DFT results

DFT-r2SCAN gives the (100) surface of ScRhAu2 in I4/mmm (9.7 Å film) a work function of 4.4 eV.
DFT-r2SCAN predicts that YPdAuAg(100) surface in #119 (4.2 Å thick layer) has a work function of 4.0 eV.
DFT-r2SCAN gives the (112) surface of Sc6RhN4 in I4/mmm a work function of 2.9 eV.
DFT-r2SCAN predicts that MnCo5Ge3(11-22) surface in #193 has a work function of 4.5 eV.
DFT-r2SCAN predicts that the (11-2) surface of YZr5N4 in C2/m has a work function of 3.0 eV.
DFT-r2SCAN gives LaIrGe(11-20) surface in #194 (4.3 Å thick layer) (remark: doubtful) a work function of 3.3 eV.
DFT-r2SCAN predicts that the (011) surface of HfZr2IrAu2Al3 in Amm2 (ending in Zr over Au) has a work function of 3.5 eV.
DFT-PBEsol predicts that Heusler Ni2MnSn(110) surface in #225 (6.3 Å thick layer) has a work function of 4.6 eV.
DFT-r2SCAN gives HfZn3Ga3(01-12) surface in #166 a work function of 4.2 eV.
DFT-r2SCAN gives cubic Laves phase LaAl2(111) surface in #227 (La-terminated, with 3 Al beneath) a work function of 1.6 eV.
DFT-r2SCAN predicts that Co2SiP(10-1) surface in #11 (NSP calculation) has a work function of 5.2 eV.
DFT (LDA) gives the (0001) surface of TiV2C2 in R-3m a work function of 4.8 eV.
r2SCAN+rVV10 gives Zr2Zn(116) surface in #139 a work function of 3.6 eV.
DFT-r2SCAN predicts that the (201) surface of Sc3WRu4 in P4/mmm has a work function of 4.2 eV.
DFT-r2SCAN predicts that V3Mn2Ru(100) surface in #123 (terminated by 3 V, with Mn2Ru beneath) has a work function of 3.5 eV.
BEEF-vdW gives the (100) surface of Cu8In in I4/mmm (3.9 Å film) (remark: doubtful) a work function of 4.4 eV.
HSEsol predicts that ScAuSn(10-10) surface in #186 (11.8 Å thick layer) has a work function of 4.7 eV.
r2SCAN+rVV10 gives Cu3Au2(112) surface in #139 a work function of 4.8 eV.
DFT-r2SCAN gives the (100) surface of Y2MnZnC in P4/mmm (ending in YMnC over YZn) a work function of 3.4 eV.
r2SCAN+SOC gives Si substituting for Ga (next to 1 Ga, 1 S and 2 Te) in a sheet of Ga2TeS (1 in 16) (remark: doubtful) a work function of 3.6 eV.
DFT-r2SCAN gives the (110) surface of Ta5W in P4/mmm (4.6 Å film) a work function of 4.7 eV.
DFT-r2SCAN predicts that the (10-10) surface of Li13Sn5 in P-3m1 (ending in half a plane of Li4Sn2 over Li4Sn2) has a work function of 3.4 eV.
DFT-r2SCAN gives Y2Ir3Si5(110) surface in #72 (terminated by half a plane of Y, with 2 Si beneath) a work function of 4.1 eV.
DFT-r2SCAN predicts that the (221) surface of L12 TaIr3 in Pm-3m has a work function of 4.8 eV.